## CsCeCuS3 (Cmcm, orthorhombic), evaluated at temperature T = 600 K
r²SCAN+rVV10 results
phonon frequency below which 50% of the heat is carried for a grain size of 100 nm: 55 1/cm
phonon frequency below which 90% of the heat is carried for a grain size of 100 nm: 144 1/cm

## β-gallium sesquioxide (C2/m, monoclinic), defect pair of a Be atom occupying a Ga lattice site and a Ga monovacancy
PBE0 results
remark: Be_Ga–v_Ga(0) can rearrange into a lower defect; Be_Ga–v_Ga can rearrange into a lower defect; v_Ga(+1) can rearrange into a lower defect; the host may rearrange around v_Ga(+1); v_Ga can rearrange into a lower defect
complex binding energy for Be_Ga (q = -1) + V_Ga (q = +1) → (Be_Ga-V_Ga) (q = 0) (positive means attraction): 0.23 eV

## amorphous Al0.8Tb0.2O0.91N0.39 on 4H-SiC
r2SCAN meta-GGA results
remark: a learned potential made the glass
ρ (insulator): 4.34 g/cm³
optical dielectric constant of the insulator: 3.51

## SrRhB (P4/nmm, tetragonal)
r²SCAN+rVV10 results
Rh 4d electron count per atom (filled states): 8.2
DOS-weighted average of E − EF over occupied Rh 4d states: -3.63 eV
B 2p electron count per atom (filled states): 2.6
DOS-weighted average of E − EF over occupied B 2p states: -3.52 eV

## Na4CdSi2Se6 (C2, monoclinic)
r2SCAN meta-GGA results
energy above hull (E_hull): 0.0 meV per atom
cohesive energy per atom: 3.31 eV/atom
theoretical density: 3.89 g/cm³

## MgGaAlTe4 (I-4), electrons
r²SCAN with spin–orbit coupling results
maximum PF/τ at 300 K with a Seebeck coefficient of at least 100 μV/K in magnitude: 2.4 ×10¹⁰ W/(m K² s)
maximum PF/τ at 600 K with a Seebeck coefficient of at least 100 μV/K in magnitude: 6.5 ×10¹⁰ W/(m K² s)
maximum PF/τ at 900 K with a Seebeck coefficient of at least 100 μV/K in magnitude: 21 ×10¹⁰ W/(m K² s)

## orthorhombic germanium(II) sulfide
HSE06 hybrid DFT results
calculated bandgap energy: 1.7 eV
measured: band gap 1.77 eV (B16)

## Ca3RhGa3 (Imm2, orthorhombic), spin-orbit: if heavy
isotropic Eliashberg theory in r²SCAN results
Tc (iso. Eliashberg, r2SCAN, incl. any SOC correction): 0.4 K

## Sr3PtIn3Ge2 (P-62m, hexagonal)
r2SCAN meta-GGA results
L* (CIELAB colour): 81
colour parameter a*: -1
CIELAB b*: 11
chroma in the CIE L*a*b* colour space: 11

## Ir3CuGa4 (I4/mmm)
r2SCAN meta-GGA results
mean Bader atomic volume of iridium: 18.5 Å3
mean Bader atomic volume of copper: 12.0 Å3
mean Bader atomic volume of gallium: 10.8 Å3

## Ce2PuO4Se (P4/mmm)
r²SCAN+U results
magnitude of ms(Ce) with SOC: 0.84 Bohr magnetons
magnitude of ms(Pu) with SOC: 3.65 Bohr magnetons

## NiAs-type titanium monosulphide, shear strain of +4.5% between the [11-20] and [1-100] directions
r2SCAN meta-GGA results
lowest optical-branch frequency at the BZ center (negative for an imaginary mode): 237.8 1/cm

## LiPbYF6 (P-31c, trigonal)
r2SCAN meta-GGA results
shortest Li–F distance: 2.06 Å
shortest Y–F distance: 2.17 Å
shortest Pb–F distance: 2.48 Å

## I4/mmm Y2BiO2(001) on P-4m2 InGaP2(100) [zincblende (110)], fit 2
r²SCAN+rVV10 with HSE06 band edges results
remark: this method failed a lab check: a barrier's change between two metals on one substrate
n-SBH: 1.38 eV
p-SBH: 0.398 eV

## defect chalcopyrite cobalt thiogallate
r2SCAN meta-GGA results
K0: 51 GPa

## Zr3CoGe3 (C2/m, monoclinic)
r2SCAN meta-GGA results
Ge 4p electron count per atom (filled states): 3.0
DOS-weighted average of E − EF over occupied Ge 4p states: -3.44 eV

## ZnMnIrO6 (P-31c, trigonal), evaluated at temperature T = 600 K
r²SCAN+U results
phononic part of the thermal conductivity for heat flow along the crystallographic a axis: 4.8 W/(m K)
κL along b: 4.8 W/(m K)
κL along c: 2.6 W/(m K)

## Ca2(O2)F2 (C2/m)
r2SCAN meta-GGA results
Frohlich constant for electrons: 5.05
polaron binding energy E_pol (electron): 319 meV
Frohlich coupling strength for holes: 13.9
mean LO phonon frequency ωLO: 58 meV

## rock-salt lead monotelluride (Fm-3m, cubic)
revPBE+D3 results
static dielectric constant κ: 147
measured: static permittivity 412 (300 K, bulk)

## Sc3RhC4 (C2/m, monoclinic)
r2SCAN meta-GGA results
unscreened plasma frequency: 2.03 eV
Fermi velocity vF (rms): 3.14 ×10⁵ m/s
ρ0 × λ: 41.8 ×10⁻¹⁶ Ω m²
lowest free-carrier plasma energy: 1.41 eV
largest principal plasma frequency: 2.58 eV
ρλ product along the best axis: 29.2 ×10⁻¹⁶ Ω m²

## Ca2FeN2 (C2/m, monoclinic), P atom occupying a N lattice site (next to 2 Fe), sublattice concentration 1/12
DFT (PBEsol) results
remark: not the ground state
D(E) averaged from about 0.4 eV below to about 0.4 eV above EF: 0.379 states/eV per atom
spin polarization near the Fermi level: -4.37 %
total spin magnetic moment of the cell: 11.59 Bohr magnetons
maximum local spin moment: 1.450 Bohr magnetons

## SrSc4Cu5 (P4/mmm, tetragonal)
r2SCAN meta-GGA results
shear modulus: 35.5 GPa
Young's modulus of elasticity: 92.4 GPa
Poisson coefficient: 0.30
theoretical density: 5.28 g/cm³
bulk modulus of elasticity: 77.1 GPa
universal elastic anisotropy index: 0.13

## CaNiPd3O8 (R-3m, rhombohedral), evaluated at temperature T = 600 K
r²SCAN+U results
phonon thermal conductivity (κph): 8.8 W/(m K)
lattice contribution to thermal conductivity in the isotopically pure limit: 8.9 W/(m K)
κph with boundary scattering for 100 nm grains: 6.1 W/(m K)
lattice heat diffusivity: 3.1 mm²/s
isochoric heat capacity per unit volume: 2.84 MJ/(m³ K)
heat-capacity-weighted mean anharmonic linewidth relative to frequency (%): 2.1

## CrPSe3S (C2/m, monoclinic), (001) surface plane, terminated by 2 Se, with Se beneath
r²SCAN+rVV10 results
local magnetic moment of the topmost Cr atoms: 2.79 Bohr magnetons

## SrBi2Cu2O4Se2 (I4/mmm, tetragonal)
r²SCAN+rVV10 results
O 2p electron count per atom (filled states): 5.0
DOS-weighted average of E − EF over occupied O 2p states: -1.98 eV
Se 4p electron count per atom (filled states): 4.7
DOS-weighted average of E − EF over occupied Se 4p states: -3.05 eV

## Hf2VCo3 (R-3m, rhombohedral)
r2SCAN meta-GGA results
ρλ figure of merit along the worst transport axis: 12.2 ×10⁻¹⁶ Ω m²

## Ti6RuBi2 (P-62m, hexagonal)
r2SCAN meta-GGA results
unscreened plasma frequency: 1.90 eV
Fermi velocity vF (rms): 2.05 ×10⁵ m/s
ρ0 × λ: 34.5 ×10⁻¹⁶ Ω m²
lowest free-carrier plasma energy: 1.22 eV
largest principal plasma frequency: 2.81 eV
ρλ product along the best axis: 20.3 ×10⁻¹⁶ Ω m²

## HfZrO4 (hafnium zirconate) (Pc, monoclinic), defect pair of a F atom occupying an O lattice site and a Hf monovacancy, ordered alloy
HSE06 hybrid DFT results
remark: F_O–v_Hf can rearrange into a lower defect
metastable (-/2-) defect level above the top of the valence band: 1.98 eV
metastable (-/2-) defect level below the bottom of the conduction band: 3.60 eV
metastable (2-/3-) defect level above the top of the valence band: 1.39 eV
metastable (2-/3-) defect level below the bottom of the conduction band: 4.20 eV

## Y2SeS2 (Immm, orthorhombic), hole transport
r²SCAN with spin–orbit coupling results
S at carrier concentration 1e+18 cm⁻³ and T = 900 K: 735 μV/K
S at carrier concentration 1e+19 cm⁻³ and T = 900 K: 537 μV/K
S at carrier concentration 1e+20 cm⁻³ and T = 900 K: 342 μV/K
S at carrier concentration 1e+21 cm⁻³ and T = 900 K: 166 μV/K

## Ba2MgP2 (Cmc21, orthorhombic)
r2SCAN meta-GGA results
calculated largest Eg near the Fermi energy: 1.247 eV
calculated HOMO-LUMO gap: 1.247 eV

## Nb2I5Br (Pmmn, orthorhombic)
HSE06 hybrid DFT results
calculated bandgap energy: 1.2 eV

## half-Heusler MnIrSb
r2SCAN meta-GGA results
Sb 5p electron count per atom (filled states): 3.5
DOS-weighted average of E − EF over occupied Sb 5p states: -4.10 eV